Computed values

cubic Be3 Pd4 Si1 (Im-3m) was studied in r²SCAN, where its cell volume V (16 atoms) equals 189.8 Å³.